Calculated properties

- Zr3TiSn in P2_1/c, monoclinic: r2SCAN ΔH_f -0.27 eV/atom
- Ce2MnN3 in Immm, orthorhombic: r2SCAN Drude plasma frequency 0.94 eV, Fermi velocity v_F (rms) 0.76 ×10⁵ m/s, resistivity–mean free path product (ρλ) 51.1 ×10⁻¹⁶ Ω m², ħω_p,min 0.53 eV, largest principal plasma frequency 1.43 eV, ρλ along the most favorable axis 24.0 ×10⁻¹⁶ Ω m²
- SnP2S6 homobilayer: r2SCAN+rVV10 (remark: this method failed a lab check: work of separation) work of separation W_sep 0.242 J/m^2
- Y2Pt4ZnAl3 in P-4m2, tetragonal: r2SCAN resistivity × MFP, worst axis 25.8 ×10⁻¹⁶ Ω m²
- BaAl4S7 in Pmn2_1, orthorhombic, at 300 K: r2SCAN percentage ratio of third-order to harmonic forces under classical thermal sampling 17, percentage contribution of four-phonon processes to the scattering of heat-carrying phonons 14, coherence contribution to lattice thermal conductivity in percent 23
- cubic SrS (100)/PbFCl-type BaHBr (001) interface: r2SCAN+rVV10 W_sep 0.24 J/m^2, minimum interfacial distance 3.38 angstrom, dipole potential step across the interface -0.42 eV
- Li2SiTeO6 in R3: r2SCAN elastic shear modulus 47 GPa, elastic modulus 122 GPa
- La3SnSb in Cmmm, orthorhombic: r2SCAN+rVV10 electric field gradient V_zz at Sn -7.72 ×10²¹ V/m², asymmetry parameter η of the Sn EFG tensor 0.98, electric field gradient V_zz at Sb -6.07 ×10²¹ V/m², asymmetry parameter η of the Sb EFG tensor 0.12, Sb NQCC (absolute value) 79.8 MHz, highest Sb NQR frequency 23.9 MHz
- La4FeRu3As4O4 in P-42m, tetragonal: r2SCAN + SOC orbital moment of Fe for a-axis magnetisation 0.073 μB
- Mg2SnSiN4 in I-42m, tetragonal, -1.5% uniaxial strain along [100]: r2SCAN static relative permittivity 8.9
- Rb2TlI3 in Immm, orthorhombic, +1.5% biaxial strain in the (001) plane: HISS+SOC calculated VBM–CBM gap 3.80 eV
- WCr in Pm-3m, cubic: r2SCAN site-resolved magnetic moment (W) -0.07 μB, site-resolved magnetic moment (Cr) 0.16 μB
- Cs2MnTiTe4 in Fddd, orthorhombic: r2SCAN+rVV10 effective DOS N_v (T = 300 K) 2.5e+19 cm^-3, separation of the two highest valence bands in the VBM spin channel 0.26 eV, E_VBM − E_VBM(opposite spin) 0.41 eV
- CaFe4O6(130) slab in Cmcm, orthorhombic, terminated by a half layer of CaO over O: r2SCAN+U vertical relaxation of surface oxygen (negative towards the centre of the slab) 0.01 angstrom, vertical relaxation of surface calcium (negative towards the centre of the slab) -0.07 angstrom
- fcc Pb (110)/monoclinic Cu2SiS3 (010) interface: r2SCAN+rVV10 minimum interfacial distance 2.73 angstrom, dipole potential step across the interface -1.27 eV
- a-Si0.9B0.1O0.43N1.01 in contact with 4H-SiC: r2SCAN with hybrid band edges (remark: a learned potential made the glass) hole tunneling barrier 0.562 eV
- hexagonal close-packed lanthanum: r2SCAN (remark: metallic, and in good metals electrons carry most of the heat) Pugh's ratio B/G 1.64, longitudinal wave speed c_L 2.58 km s⁻¹, transverse speed of sound 1.50 km s⁻¹, average elastic wave velocity v_m 1.66 km s⁻¹, Θ_D 146 K, minimum lattice contribution to the thermal conductivity 0.27 W m-1 K-1 [lab value: La (α, P63/mmc): longitudinal speed of sound = 2770 m/s, transverse speed of sound = 1.54 km/s, Debye temperature = 149 K (from elastic constants, sound velocity)]
- Ba2ZrPbO6 in Fm-3m, cubic: r2SCAN (remark: doubtful) hole effective mass m_h* harmonically averaged over directions 1.302 m_e
- LaNiRhGe2 in P4/nmm: r2SCAN interband contribution to ε_2 at 3 eV 11, interband contribution to ε_2 at 5 eV 8.7
- LaCdPO in R-3m, rhombohedral: r2SCAN energy separation between the two highest valence bands 0.00 eV
- CaZr4N5 in Immm, orthorhombic: r2SCAN interband contribution to ε_2 at 3 eV 1.6, interband contribution to ε_2 at 5 eV 5.8
- gallium iodate in P6_3, hexagonal: r2SCAN m*_DOS (electrons) 0.93 m_e, CB effective density of states at 300 K 2.2e+19 cm^-3, energy difference between the first and second conduction bands 0.11 eV, hole eff. mass 12 m_e, hole DOS mass m_dh 16 m_e, effective DOS N_v (T = 300 K) 1.6e+21 cm^-3
- ScFeC2 in P4/nmm: r2SCAN elastic constant C11 287 GPa, elastic constant C12 161 GPa, elastic constant C13 68.6 GPa, elastic constant C33 410 GPa, elastic constant C44 66.6 GPa, elastic constant C66 179 GPa
- SrCo2Ga2 in I4/mmm: r2SCAN number of 3d electrons per cobalt atom in filled states 7.9, DOS-weighted average of E − E_F over occupied Co 3d states -1.76 eV, number of 4s electrons per gallium atom in filled states 1.4, DOS-weighted average of E − E_F over occupied Ga 4s states -6.44 eV, number of 4p electrons per gallium atom in filled states 2.6, DOS-weighted average of E − E_F over occupied Ga 4p states -2.26 eV